Calculated properties

Hf2Zn2In (P4/mbm) by r²SCAN => reflectance at 450 nm 48 %, reflectance at 550 nm 50 %, reflectance at 633 nm 55 %, reflectance at 650 nm 55 %
BaZrZnAs3 (P21/m) by r2SCAN+rVV10 => reflectance at 450 nm 31 %, reflectance at 550 nm 33 %, reflectance at 633 nm 39 %, reflectance at 650 nm 40 %
LaYNi2Si2 (P-3m1) by r²SCAN => reflectance at 450 nm 41 %, reflectance at 550 nm 48 %, reflectance at 633 nm 59 %, reflectance at 650 nm 61 %
BaRh2Si2 (I4/mmm) by r²SCAN => reflectance at 450 nm 43 %, reflectance at 550 nm 42 %, reflectance at 633 nm 51 %, reflectance at 650 nm 52 %